Calculated properties

| compound | symmetry | functional | result |
|---|---|---|---|
| ZrS2 | C2/m | DFT-r2SCAN | mean Bader charge on zirconium atoms 2.21 e; mean Bader charge on sulfur atoms -1.11 e |
| Ca₂LaPtO₆ | P2₁/c | DFT-r2SCAN | density of states at the Fermi level with spin-orbit coupling 0.51 per eV per atom; binding energy per atom relative to free atoms (SOC included) 5.43 eV per atom |
| Mg₂Pd₂Al | C2/c | DFT-r2SCAN | mean Bader charge on magnesium atoms 1.56 e; mean Bader charge on palladium atoms -2.20 e; mean Bader charge on aluminum atoms 1.28 e |
| Pu₃Pb | Pm3̄m | DFT-r2SCAN | enthalpy of formation -0.5 eV per atom |
| Ca2RhB10 | Pbam | DFT-r2SCAN | DOS at the Fermi level 0.18 per eV per atom |
| Cs3NaAu2AsP | Pm | DFT-r2SCAN | electron effective mass 0.44 m_e |
| P21/m Zn3Mo2O9(001) on P6/mmm Li3N(10-10) | - | r2SCAN+rVV10 | W_sep 1.64 J/m²; shortest interfacial contact distance 1.84 Å; interfacial dipole 1.40 eV |
| Cs₃PaTe₄ | Cmmm | DFT-HSE06 | calculated direct band gap 1.67 eV; calculated SOC-corrected band gap 1.29 eV; calculated lowest direct energy gap with spin–orbit effects 1.49 eV |